Within r²SCAN + spin-orbit coupling, PbS (Cmcm) (remark: The undoped crystal's own electrons and holes change the coefficient by 10 μV/K or more up to 10¹⁸ per cm³ at 900 K, and the second set's often at heavier doping and lower temperature too. Those values hang on the gap, and on giving electrons and holes the same relaxation time. r2SCAN usually makes a gap too narrow. HSE06 gives these bands a gap of 1.29 eV) is found to have a undoped conductivity over relaxation time (a, 600 K) of 0.00035 ×10¹⁸ per Ω m s, a undoped conductivity over relaxation time (a, 900 K) of 0.023 ×10¹⁸ per Ω m s, a undoped conductivity over relaxation time (b, 600 K) of 0.00032 ×10¹⁸ per Ω m s, a undoped conductivity over relaxation time (b, 900 K) of 0.024 ×10¹⁸ per Ω m s, a undoped conductivity over relaxation time (c, 600 K) of 0.00034 ×10¹⁸ per Ω m s and a undoped conductivity over relaxation time (c, 900 K) of 0.022 ×10¹⁸ per Ω m s. BaAgAs (P6_3/mmc) was studied in r²SCAN + spin-orbit coupling (remark: The undoped crystal's own electrons and holes change the coefficient by 10 μV/K or more up to 10¹⁸ per cm³ at 600 K and up to 10¹⁹ at 900 K, and the second set's often at heavier doping and lower temperature too. Those values hang on the gap, and on giving electrons and holes the same relaxation time. r2SCAN usually makes a gap too narrow. HSE06 gives these bands a gap of 0.65 eV), where its undoped conductivity over relaxation time (300 K) equals 0.00054 ×10¹⁸ per Ω m s, its undoped conductivity over relaxation time (600 K) equals 0.084 ×10¹⁸ per Ω m s and its undoped conductivity over relaxation time (900 K) equals 0.70 ×10¹⁸ per Ω m s. SrCu2SiSe4 (I222) was studied in r²SCAN + spin-orbit coupling (remark: The undoped crystal's own electrons and holes change the coefficient by 10 μV/K or more up to 10¹⁸ per cm³ at 900 K, and the second set's often at heavier doping and lower temperature too. Those values hang on the gap, and on giving electrons and holes the same relaxation time. r2SCAN usually makes a gap too narrow. HSE06 gives these bands a gap of 1.31 eV), where its undoped conductivity over relaxation time (a, 300 K) equals 2.3e-06 ×10¹⁸ per Ω m s, its undoped conductivity over relaxation time (a, 600 K) equals 0.0039 ×10¹⁸ per Ω m s, its undoped conductivity over relaxation time (a, 900 K) equals 0.059 ×10¹⁸ per Ω m s, its undoped conductivity over relaxation time (b, 300 K) equals 3.1e-06 ×10¹⁸ per Ω m s, its undoped conductivity over relaxation time (b, 600 K) equals 0.0050 ×10¹⁸ per Ω m s and its undoped conductivity over relaxation time (b, 900 K) equals 0.074 ×10¹⁸ per Ω m s. Within r²SCAN + spin-orbit coupling, Cu2CdSnTe3Se (Cm) (remark: The undoped crystal's own electrons and holes change the coefficient by 10 μV/K or more up to 10¹⁹ per cm³ at 300 K, up to 10²⁰ at 600 K and up to 10²⁰ at 900 K, and the second set's often at heavier doping and lower temperature too. Those values, of which some even have their sign reversed, hang on the gap, and on giving electrons and holes the same relaxation time. r2SCAN usually makes a gap too narrow. HSE06 gives these bands a gap of 0.51 eV) is found to have a undoped conductivity over relaxation time (best conducting, 300 K) of 0.61 ×10¹⁸ per Ω m s, a undoped conductivity over relaxation time (best conducting, 600 K) of 2.2 ×10¹⁸ per Ω m s, a undoped conductivity over relaxation time (best conducting, 900 K) of 4.6 ×10¹⁸ per Ω m s, a undoped conductivity over relaxation time (second, 300 K) of 0.49 ×10¹⁸ per Ω m s, a undoped conductivity over relaxation time (second, 600 K) of 1.8 ×10¹⁸ per Ω m s and a undoped conductivity over relaxation time (second, 900 K) of 3.7 ×10¹⁸ per Ω m s. marcasite RuP2 was studied in HSE06 + spin-orbit coupling, where its undoped conductivity over relaxation time (a, 600 K) equals 0.00040 ×10¹⁸ per Ω m s, its undoped conductivity over relaxation time (a, 900 K) equals 0.022 ×10¹⁸ per Ω m s, its undoped conductivity over relaxation time (b, 600 K) equals 0.00037 ×10¹⁸ per Ω m s, its undoped conductivity over relaxation time (b, 900 K) equals 0.021 ×10¹⁸ per Ω m s, its undoped conductivity over relaxation time (c, 600 K) equals 0.00036 ×10¹⁸ per Ω m s and its undoped conductivity over relaxation time (c, 900 K) equals 0.020 ×10¹⁸ per Ω m s. Within r²SCAN + spin-orbit coupling, BaYCuTe3 (Cmcm) (remark: The undoped crystal's own electrons and holes change the coefficient by 10 μV/K or more up to 10¹⁸ per cm³ at 600 K and up to 10¹⁹ at 900 K, and the second set's often at heavier doping and lower temperature too. Those values hang on the gap, and on giving electrons and holes the same relaxation time. r2SCAN usually makes a gap too narrow. HSE06 gives these bands a gap of 0.90 eV) is found to have a undoped conductivity over relaxation time (c, 300 K) of 1e-05 ×10¹⁸ per Ω m s, a undoped conductivity over relaxation time (c, 600 K) of 0.0083 ×10¹⁸ per Ω m s and a undoped conductivity over relaxation time (c, 900 K) of 0.10 ×10¹⁸ per Ω m s. ScAsS3 (Pnma) was studied in r²SCAN + spin-orbit coupling (remark: The undoped crystal's own electrons and holes change the coefficient by 10 μV/K or more up to 10¹⁸ per cm³ at 900 K, and the second set's often at heavier doping and lower temperature too. Those values hang on the gap, and on giving electrons and holes the same relaxation time. r2SCAN usually makes a gap too narrow. HSE06 gives these bands a gap of 1.58 eV), where its undoped conductivity over relaxation time (a, 600 K) equals 0.00014 ×10¹⁸ per Ω m s, its undoped conductivity over relaxation time (a, 900 K) equals 0.0050 ×10¹⁸ per Ω m s, its undoped conductivity over relaxation time (b, 600 K) equals 0.0015 ×10¹⁸ per Ω m s, its undoped conductivity over relaxation time (b, 900 K) equals 0.075 ×10¹⁸ per Ω m s, its undoped conductivity over relaxation time (c, 600 K) equals 9.7e-05 ×10¹⁸ per Ω m s and its undoped conductivity over relaxation time (c, 900 K) equals 0.0033 ×10¹⁸ per Ω m s. Within r²SCAN + spin-orbit coupling, β′-Mg9Si5 (remark: The undoped crystal's own electrons and holes change the coefficient by 10 μV/K or more up to 10¹⁹ per cm³ at 300 K, up to 10¹⁹ at 600 K and up to 10²⁰ at 900 K, and the second set's often at heavier doping and lower temperature too. Those values, of which some even have their sign reversed, hang on the gap, and on giving electrons and holes the same relaxation time. r2SCAN usually makes a gap too narrow. HSE06 gives these bands a gap of 0.17 eV) is found to have a undoped conductivity over relaxation time (a, 300 K) of 0.39 ×10¹⁸ per Ω m s, a undoped conductivity over relaxation time (a, 600 K) of 1.9 ×10¹⁸ per Ω m s, a undoped conductivity over relaxation time (a, 900 K) of 4.3 ×10¹⁸ per Ω m s, a undoped conductivity over relaxation time (c, 300 K) of 0.95 ×10¹⁸ per Ω m s, a undoped conductivity over relaxation time (c, 600 K) of 5.2 ×10¹⁸ per Ω m s and a undoped conductivity over relaxation time (c, 900 K) of 13 ×10¹⁸ per Ω m s. Within HSE06 + spin-orbit coupling, eta-Ta2N3 is found to have a undoped conductivity over relaxation time (c, 300 K) of 52 ×10¹⁸ per Ω m s, a undoped conductivity over relaxation time (c, 600 K) of 53 ×10¹⁸ per Ω m s and a undoped conductivity over relaxation time (c, 900 K) of 55 ×10¹⁸ per Ω m s. Within r²SCAN + spin-orbit coupling, Rb2PtC2 (P-3m1) (remark: The undoped crystal's own electrons and holes change the coefficient by 10 μV/K or more up to 10¹⁹ per cm³ at 900 K, and the second set's often at heavier doping and lower temperature too. Those values hang on the gap, and on giving electrons and holes the same relaxation time. r2SCAN usually makes a gap too narrow. HSE06 gives these bands a gap of 1.49 eV) is found to have a undoped conductivity over relaxation time (a, 600 K) of 0.00067 ×10¹⁸ per Ω m s, a undoped conductivity over relaxation time (a, 900 K) of 0.019 ×10¹⁸ per Ω m s, a undoped conductivity over relaxation time (c, 600 K) of 0.0097 ×10¹⁸ per Ω m s and a undoped conductivity over relaxation time (c, 900 K) of 0.31 ×10¹⁸ per Ω m s. Within HSE06 + spin-orbit coupling, Ca4SbPO (I4mm) is found to have a undoped conductivity over relaxation time (900 K) of 9.1e-05 ×10¹⁸ per Ω m s. Zr2CuGe4 (Cmcm) was studied in r²SCAN + spin-orbit coupling (remark: The undoped crystal's own electrons and holes change the coefficient by 10 μV/K or more up to 10²¹ per cm³ at 300 K, up to 10²¹ at 600 K and up to 10²¹ at 900 K, and the second set's often at heavier doping and lower temperature too. Those values hang on the overlap, and on giving electrons and holes the same relaxation time), where its undoped conductivity over relaxation time (300 K) equals 230 ×10¹⁸ per Ω m s, its undoped conductivity over relaxation time (600 K) equals 220 ×10¹⁸ per Ω m s and its undoped conductivity over relaxation time (900 K) equals 220 ×10¹⁸ per Ω m s.